Calculated properties

Crystal & Space group & System & Method & Result \\
\hline
Mg3ZnTe4 & P-43m & F on Te's site, in the growth that favours it most & r²SCAN+rVV10 with HSE06 band edges & formation energy with Fermi level in mid gap 1.76 eV \\
Ag$_{2}$SeO$_{3}$ & P2$_{1}$/c & - & r2SCAN & electron mass (along b) 0.81 m_e; electron mass (at 13° from [10−1]) 0.88 m_e; electron mass (at 8° from [101]) 1.3 m_e \\
K$_{4}$Ru(NO$_{2}$)$_{6}$(10-11) slab & R-3 & top layer O, then KO, from the bulk band edges & r2SCAN & surface electron affinity 2.96 eV \\
SrMg2Ni9 & R-3m & - & r2SCAN & plasma frequency 3.46 eV; rms Fermi velocity 2.89 ×10⁵ m/s; resistivity times mean free path 13.9 ×10⁻¹⁶ Ω m²; lowest plasma frequency 3.04 eV; highest plasma frequency 3.65 eV; resistivity times mean free path along best axis 12.6 ×10⁻¹⁶ Ω m² \\